Computed values

According to r2SCAN, Sc2SbSe [Pmmn] has an unscreened plasma frequency of 3.3 eV, an rms Fermi velocity of 0.47 ×10⁶ m/s, a N(E$_F$) for both spins of 0.43 per eV per atom, an EPC constant λ of 0.21, a transport EPC parameter of 0.24 and a phonon energy ħω where cumulative λ$_{tr}$(ω) reaches λ$_{tr}$/2 of 24 meV.

According to r2SCAN+U, scaled to measurement, Cs$_4$Zn$_3$F$_{10}$ [Cmce, #64] has a Mn²⁺ luminescence energy from r2SCAN+U of 2.02 eV.

At the r2SCAN level, Y13Co2 [P-1] shows a mean Bader basin volume V$_{Bader}$ of Y of 28.9 Å^3 and a mean Bader basin volume V$_{Bader}$ of Co of 37.6 Å^3.

According to PBEsol+D3(BJ), F [I4/m, #87] has a lowest ω$_{opt}$(Γ) (< 0 if imaginary) of -73.28 cm⁻¹.

According to LDA, B2 PdAl [Pm-3m, #221] has a formation energy of -0.91 eV atom⁻¹. Experiment gives PdAl (phase not stated) a formation enthalpy of -180 kJ/mol.

At the r2SCAN+rVV10 with HSE06 band edges level, the Ba$_{\mathrm{Cs}}$ defect in Cs$_3$Tb$_2$DyS$_6$ [C2/m, #12] (Wyckoff position 4g (0, 0.33, 0), chemical potential limit giving the lowest defect formation energy) shows a formation energy in the +1 charge state with the Fermi level at the valence band maximum of -1.96 eV and a formation energy in the 0 charge state with the Fermi level at the valence band maximum of 0.99 eV.

At the r2SCAN level, Ti$_6$PdGe [Pm-3, #200] shows a mean Bader basin volume V$_{Bader}$ of Ti of 13.1 Å^3, a mean Bader basin volume V$_{Bader}$ of Pd of 25.4 Å^3 and a mean Bader basin volume V$_{Bader}$ of Ge of 23.9 Å^3.

According to HSE06, Pd4Cu2InSn [Cmmm] has a formation energy of -0.59 eV atom⁻¹.

At the r2SCAN level, the (10-10) surface of Sc$_3$PtGa$_2$Al$_3$ [P-62m, #189] (d$_{slab}$ = 5.8 Å) shows a calculated band gap of 0.00 eV.

According to r2SCAN, BaPd$_2$In$_5$ [Immm, #71] has an unscreened plasma energy of the conduction electrons of 4.58 eV, an unscreened plasma energy (minimum over polarisation directions) of 3.95 eV, a lowest volume plasmon energy E$_p$ of 11.12 eV, a plasmonic quality factor −ε$_1$/ε$_2$ at 633 nm of 0.66, a solar absorptance α$_s$ (opaque) of 33 % and a T$_{lum}$ (film thickness 10 nm) of 26 %.

According to r2SCAN, Ca$_6$AuZn$_5$ [Cmmm, #65] has a shear modulus G of 24.7 GPa, a modulus of elasticity of 61.4 GPa, a transverse contraction ratio of 0.24, a density ρ of 4.37 g cm⁻³, a bulk modulus of 39.6 GPa and an A$_U$ of 0.44.

At the r2SCAN + spin-orbit coupling level, RbKWS$_4$ [P2$_1$/m, #11] shows a spin-orbit-induced spin splitting in the valence band of 0.00 meV, a valence-band spin-splitting strength α$_v$ of 0.00 eV Å, a conduction band spin-splitting energy of 0.00 meV and a SOC-induced spin-splitting parameter α (conduction band) of 0.00 eV Å.

At the r2SCAN+rVV10 level, Cs$_2$MoI$_6$ [Fm-3m, #225] shows a calculated band gap of 0.00 eV.

According to PBEsol, BaCu$_2$TiS$_3$Se [P1, #1] has a lowest ω$_{opt}$(Γ) (< 0 if imaginary) of 44.16 cm⁻¹.

At the r2SCAN level, the (114) surface of Cu$_4$MnTe$_4$ [I-42m, #121] shows a surface energy σ of 0.40 J m⁻².

At the r2SCAN level, BaTa$_4$O$_6$ [P4/mmm, #123] shows a Ba-5d N(E$_F$) per eV per Ba atom of 0.029, a Ta-5d N(E$_F$) per eV per Ta atom of 0.40 and an O-2p N(E$_F$) per eV per O atom of 0.035.